Simulation summary

- TaCu in P-6m2, no. 187: PBEsol frequency of the lowest Γ-point optical mode (negative values denote imaginary frequencies) 113.7 cm⁻¹
- BaTa2Se6 in P-31m, no. 162: PBEsol frequency of the lowest Γ-point optical mode (negative values denote imaginary frequencies) -56.79 cm⁻¹
- 1T-ZrTe2 in P-3m1, +4.5% uniaxial strain along [1-100]: rVV10 frequency of the lowest Γ-point optical mode (negative values denote imaginary frequencies) 94.51 cm⁻¹
- Au6LiAg in Cmmm, no. 65, under uniaxial strain of +0.75% in the [010] direction: r2SCAN frequency of the lowest Γ-point optical mode (negative values denote imaginary frequencies) 49.59 cm⁻¹
- SrTiN2 in R-3m, no. 166: PET-MAD-S 1.6 (machine-learned potential) frequency of the lowest Γ-point optical mode (negative values denote imaginary frequencies) -174.7 cm⁻¹
- VNi2Al3 in P4/mmm, no. 123: PBEsol frequency of the lowest Γ-point optical mode (negative values denote imaginary frequencies) 140.9 cm⁻¹, phonon-limited in-plane resistivity ρab at room temperature 16.70 μΩ-cm, 300 K lattice-scattering resistivity along c 14.70 μΩ-cm, electron-phonon interaction constant lambda 0.278, electron MFP at room temperature 10.32 nm
- CoPd5 in P-62m, no. 189, under biaxial strain of +2.25% in the (10-10) plane: PET-OMat-S (machine-learned potential) frequency of the lowest Γ-point optical mode (negative values denote imaginary frequencies) 79.27 cm⁻¹
- Zr5Co in P4/mmm, no. 123, strained +3% in shear between [100] and [001]: HSE06 frequency of the lowest Γ-point optical mode (negative values denote imaginary frequencies) 64.41 cm⁻¹
- Sb4GaNAs4 in I-4: HSE06 frequency of the lowest Γ-point optical mode (negative values denote imaginary frequencies) 59.82 cm⁻¹
- RhCuAl4 in P3m1: PBEsol frequency of the lowest Γ-point optical mode (negative values denote imaginary frequencies) 70.05 cm⁻¹, phonon-limited in-plane resistivity ρab at room temperature 7.907 μΩ-cm, 300 K lattice-scattering resistivity along c 7.446 μΩ-cm, electron-phonon interaction constant lambda 0.323, electron MFP at room temperature 13.85 nm
- Mg2Hg3S4Se in R3m, no. 160: PBEsol frequency of the lowest Γ-point optical mode (negative values denote imaginary frequencies) 17.90 cm⁻¹
- MgCdSn2As4 in I-4: SevenNet-l3i5 (machine-learned potential) frequency of the lowest Γ-point optical mode (negative values denote imaginary frequencies) 49.40 cm⁻¹
- Ca4N2ClI in P-6m2, no. 187, under uniaxial strain of -1% in the [11-20] direction: r2SCAN frequency of the lowest Γ-point optical mode (negative values denote imaginary frequencies) 63.46 cm⁻¹
- RhNiCd2 in P4/mmm, no. 123: MACE-MPA-0 (machine-learned potential) (remark: doubtful: it relaxed to a cell whose proportions differ from the given one's by over 8%) frequency of the lowest Γ-point optical mode (negative values denote imaginary frequencies) 62.68 cm⁻¹
- BeAg2SnSe4 in I-42m, no. 121: PBEsol frequency of the lowest Γ-point optical mode (negative values denote imaginary frequencies) 37.90 cm⁻¹
- Co2InGe2 in P-3m1, no. 164: r2SCAN frequency of the lowest Γ-point optical mode (negative values denote imaginary frequencies) 87.57 cm⁻¹
- SrCaPt2Ge6 in Amm2, on the lattice of BaSrPt2Ge6: r2SCAN frequency of the lowest Γ-point optical mode (negative values denote imaginary frequencies) 74.04 cm⁻¹
- wurtzite CdO in P63mc: LDA frequency of the lowest Γ-point optical mode (negative values denote imaginary frequencies) 59.67 cm⁻¹
- D022 TaAl3 in I4/mmm, no. 139, strained +0.75% in shear between [100] and [001]: PBEsol frequency of the lowest Γ-point optical mode (negative values denote imaginary frequencies) 162.6 cm⁻¹
- As4O7 in P-1, no. 2: PBEsol frequency of the lowest Γ-point optical mode (negative values denote imaginary frequencies) 49.79 cm⁻¹, ⟨ε∞⟩ 4.757, zero-frequency electronic refractive index (directional average) 2.181
- TeSe2 in C2, no. 5, under uniaxial strain of -1.6% in the [010] direction: optB86b-vdW (remark: doubtful: it relaxed to a cell whose proportions differ from the given one's by over 8%) frequency of the lowest Γ-point optical mode (negative values denote imaginary frequencies) 89.01 cm⁻¹
- FeRhAl2 in P4/mmm, no. 123: r2SCAN frequency of the lowest Γ-point optical mode (negative values denote imaginary frequencies) 179.4 cm⁻¹
- Zn2SnTe2Se2 in P2, at 6 GPa: N12 frequency of the lowest Γ-point optical mode (negative values denote imaginary frequencies) 44.55 cm⁻¹
- CdSnO3 in R3c, no. 161: PBEsol frequency of the lowest Γ-point optical mode (negative values denote imaginary frequencies) 93.38 cm⁻¹
- CdHfO3 in R-3, no. 148, under biaxial strain of +2.4% in the (10-10) plane: r2SCAN frequency of the lowest Γ-point optical mode (negative values denote imaginary frequencies) 96.02 cm⁻¹
- Mg2AsP7 in P1, no. 1: HSE06 frequency of the lowest Γ-point optical mode (negative values denote imaginary frequencies) 114.8 cm⁻¹
- Ge4Si3C in Pm, no. 6, under biaxial strain of -3.6% in the (100) plane: PBEsol frequency of the lowest Γ-point optical mode (negative values denote imaginary frequencies) 41.40 cm⁻¹
- Zr3Ti6CN2 in C2/m, +0.8% biaxial strain in the (001) plane: r2SCAN frequency of the lowest Γ-point optical mode (negative values denote imaginary frequencies) 117.9 cm⁻¹
- Cu2IrAg in Pmmm, no. 47: PBEsol frequency of the lowest Γ-point optical mode (negative values denote imaginary frequencies) 88.59 cm⁻¹, electron-phonon interaction constant lambda 0.463, electron MFP at room temperature 5.346 nm
- HfZrRh6 in P4/mmm, no. 123: PBEsol frequency of the lowest Γ-point optical mode (negative values denote imaginary frequencies) 109.2 cm⁻¹, phonon-limited in-plane resistivity ρab at room temperature 11.72 μΩ-cm, 300 K lattice-scattering resistivity along c 11.48 μΩ-cm, electron-phonon interaction constant lambda 0.346, electron MFP at room temperature 8.142 nm
- BaYCu2Pb2 in P-3m1, no. 164: PET-OMat-S (machine-learned potential) frequency of the lowest Γ-point optical mode (negative values denote imaginary frequencies) 59.94 cm⁻¹
- Rb3TeF in Pm-3m: r2SCAN frequency of the lowest Γ-point optical mode (negative values denote imaginary frequencies) 49.38 cm⁻¹, Tr(κL)/3 at room temperature 0.627 W/(m·K), average lattice thermal conductivity of the isotopically pure crystal at room temperature 0.629 W/(m·K)